Computed values

Within DFT-r2SCAN, Tb2BiO2 [I4/mmm] is found to have a unit cell volume of 203.5 Å³, a number of atoms in the cell of 10 and a volume per atom of 20.35 Å³.

Ni2PtAl5 [Imm2, orthorhombic] was studied in DFT-r2SCAN, where its unit cell volume (16 atoms) equals 213.7 Å³.

Sr3Y2P4 [Pnma, orthorhombic] was studied in DFT-r2SCAN, where its unit cell volume (36 atoms) equals 1019 Å³ and its volume per atom equals 28.30 Å³.

chalcopyrite CdSiAs2 was studied in DFT-PBEsol, where its unit cell volume (Z = 4) equals 380.6 Å³.